Calculated properties

| crystal | symmetry | theory | remark | result |
|---|---|---|---|---|
| RbNbS3 | Cmc21 | r2SCAN meta-GGA | - | cell volume V (20 atoms) 538.2 Å³ |
| In4GeSb2Te | I-42m | r2SCAN meta-GGA | - | unit cell volume 544.5 Å³; number of atoms in the cell 16; volume per atom 34.03 Å³ |
| AlCd2NaS4 | I-42m, tetragonal | r²SCAN+rVV10+SOC | - | volume of the conventional unit cell (16 atoms) 378.2 Å³; volume per atom 23.64 Å³ |
| GaInO2 | Ima2, orthorhombic | HSEsol | - | volume of the conventional unit cell 228.3 Å³; number of formula units Z 4 |
| rutile vanadium dioxide | P42/mnm, tetragonal | r2SCAN meta-GGA | - | unit-cell volume (Z = 2) 58.32 Å³ |
| AlO6Sb2Sc | R3m, rhombohedral | GGA-PBEsol | - | conventional cell volume (hexagonal axes) 384.5 Å³; number of atoms in the cell 30 |
| Nb4Rh5V | P4/mmm, tetragonal | GAM | - | unit-cell volume 155.6 Å³; number of atoms in the cell 10; volume per atom 15.56 Å³ |
| V2SiC | P63/mmc | r2SCAN meta-GGA | - | conventional cell volume (Z = 2) 89.36 Å³; volume per atom 11.17 Å³ |
| NbO5Ru | P-1, triclinic | r²SCAN+rVV10 | - | unit-cell volume 158.9 Å³; number of formula units Z 2; volume per atom 11.35 Å³ |
| TiTa2NbC4 | C2/m | r2SCAN meta-GGA | - | unit cell volume 175.2 Å³; number of atoms in the cell 16 |
| SbSn2Te | R-3m, rhombohedral | r²SCAN+rVV10 | - | cell volume (hexagonal axes) 743.3 Å³; number of atoms in the cell 24 |
| IrMoPtW | Pmmm, orthorhombic | SevenNet-l3i5 (machine-learned potential) | - | volume of the unit cell 61.41 Å³; number of atoms in the cell 4 |
| Al8Cu2Ni2Ru3W | Fmmm, orthorhombic | r2SCAN meta-GGA | - | unit cell volume 842.0 Å³; number of formula units Z 4; volume per atom 13.16 Å³ |
| Zr2Zn3Al | P63/mmc | r2SCAN meta-GGA | - | conventional cell volume (Z = 2) 201.4 Å³; volume per atom 16.78 Å³ |
| GeMoSi | Cmmm, orthorhombic | DFT-LDA | - | unit cell volume (12 atoms) 165.7 Å³ |
| Ir2Pt2Rh3 | C2/m, monoclinic | GGA-PBEsol | - | cell volume 197.0 Å³; number of atoms in the cell 14; volume per atom 14.07 Å³ |
| InZn2 | Fd-3m, cubic | r2SCAN meta-GGA | - | unit cell volume 433.4 Å³; number of formula units Z 8 |
| CrPdPt4 | Pmmm, orthorhombic | GGA-PBEsol | - | unit-cell volume (Z = 1) 86.29 Å³ |
| Al2CuMn | P4/mmm, tetragonal | r2SCAN meta-GGA | - | unit cell volume 53.32 Å³; number of formula units Z 1; volume per atom 13.33 Å³ |
| C14H17IO3 | P-1, triclinic | r²SCAN+rVV10 | - | unit cell volume 680.4 Å³; number of formula units Z 2 |
| CuI4Li3 | Amm2, orthorhombic | PET-OMat-S (machine-learned potential) | - | conventional cell volume 505.3 Å³; number of formula units Z 2 |
| GaInTe4Zn | C2, monoclinic | PET-MAD-S 1.6 (machine-learned potential) | - | unit cell volume (14 atoms) 451.3 Å³ |
| CuO | P63mc | DFT-LDA | - | volume of the conventional unit cell 42.53 Å³; number of formula units Z 2 |
| Ge7Sn3 | Cm, monoclinic | optB88-vdW | - | volume of the conventional unit cell 558.4 Å³; number of formula units Z 2 |
| Ag3Mg4Tl | P4/mmm, tetragonal | r2SCAN meta-GGA | - | conventional cell volume 155.8 Å³; number of atoms in the cell 8 |
| MoRhW6 | Cmmm, orthorhombic | r²SCAN+SOC | - | volume of the conventional unit cell (16 atoms) 250.3 Å³ |
| In5Mg2Ni4Sn | P-42m, tetragonal | GGA-PBEsol | - | conventional cell volume (12 atoms) 228.2 Å³ |
| Br6PbRb2Sr | P21/c, monoclinic | r²SCAN+rVV10 | - | unit cell volume 742.2 Å³; number of formula units Z 2; volume per atom 37.11 Å³ |
| CuGa2LiSSe3 | P1, triclinic | r²SCAN+rVV10 | - | unit cell volume (Z = 1) 170.0 Å³ |
| ClO3Tl | R3m, rhombohedral | HSE06 hybrid DFT | doubtful: it relaxed to a cell whose proportions differ from the given one's by over 8% | unit-cell volume (hexagonal axes) 281.2 Å³; number of formula units Z 3; volume per atom 18.75 Å³ |
| ThHg3 | P63/mmc | r2SCAN meta-GGA | - | unit cell volume 198.7 Å³; number of formula units Z 2 |
| Sr3GeO | Pnma | r2SCAN meta-GGA | - | unit cell volume 515.8 Å³; number of formula units Z 4; volume per atom 25.79 Å³ |